Computed values

According to DFT-PBE, TiPt2NiSi4 in Pm (+1.6% biaxial strain in the (010) plane) has a longest Ni–X distance (X = first-shell neighbor) of 2.954 Å and an ε_⊥ (normal to the (010) plane) of -2.238 %.
At the DFT-PBEsol level, tetragonal Cd2 Hg1 S1 Se2 in I4̄m2, No. 119 shows an E_form of -0.4 eV atom⁻¹.